Computed values

Ag9Ca2Mg3 in C222 by r2SCAN meta-GGA → unit cell volume 560.0 Å³, number of atoms in the cell 28
Cl5K2Sc in Pnma by r2SCAN+rVV10 → unit cell volume (Z = 4) 861.4 Å³
InSn in C2/m by TM → unit cell volume 101.8 Å³, number of atoms in the cell 4
Pt2PdNiSi4 in Pm by SevenNet-0 (machine-learned potential) → unit cell volume (8 atoms) 116.0 Å³
Ca2N3V in C2/c by r2SCAN meta-GGA → unit cell volume (48 atoms) 670.6 Å³, volume per atom 13.97 Å³
InMgSc2 in Cmcm by r2SCAN meta-GGA → unit cell volume (Z = 4) 358.6 Å³
B2Se3 in Cc by r2SCAN meta-GGA → unit cell volume (20 atoms) 342.6 Å³
Na2S4TaV in P-6m2 by MS0 → unit cell volume 135.9 Å³, number of atoms in the cell 8
BiCdO2Cl in P21/m by r2SCAN+rVV10 → unit cell volume (Z = 2) 185.3 Å³, volume per atom 18.53 Å³
Au2GaMg in P63/mmc by DFT (PBEsol) → unit cell volume (Z = 2) 144.0 Å³
FeTi4Zn in P4/mmm by SevenNet-l3i5 (machine-learned potential) → unit cell volume (Z = 1) 92.27 Å³
Ge2Se3S in P1 by MACE-MPA-0 (machine-learned potential) → unit cell volume 553.2 Å³, number of formula units Z 3
Pd5Ni in R32 by DFT (PBEsol) → unit cell volume (hexagonal axes, 18 atoms) 252.9 Å³
Ni5TlAs in P4/mmm by LAK → unit cell volume (7 atoms) 96.75 Å³, volume per atom 13.82 Å³
NbSSe in P63mc by PBE+D3(BJ) → unit cell volume (6 atoms) 119.9 Å³, volume per atom 19.98 Å³
AlMoTi2 in Fm-3m by PET-OMat-S (machine-learned potential) → unit cell volume 256.4 Å³, number of formula units Z 4
IrSb3 in Im-3 by r2SCANh → unit cell volume (Z = 8) 801.9 Å³
HgCuAs in P4/nmm by PET-MAD-S 1.6 (machine-learned potential) → unit cell volume 110.7 Å³, number of formula units Z 2
CoNi3Ga4Ge4 in I-42m by PET-OMat-S (machine-learned potential) → unit cell volume (Z = 2) 356.1 Å³, volume per atom 14.84 Å³
Be2Li5Mo8N32Si14 in P-3m1 by r2SCAN+rVV10 → unit cell volume 591.1 Å³, number of atoms in the cell 61
Ag2MgIn2S5 in C2221 by r2SCAN meta-GGA → unit cell volume (40 atoms) 964.8 Å³
O3ScY in R3c by r2SCAN meta-GGA → unit cell volume (hexagonal axes, Z = 6) 384.9 Å³
Au4Pd3 in I4/mmm by r2SCAN meta-GGA → unit cell volume (Z = 2) 229.3 Å³
AgS2 in Pa-3 by r2SCAN+rVV10 → unit cell volume 233.5 Å³, number of formula units Z 4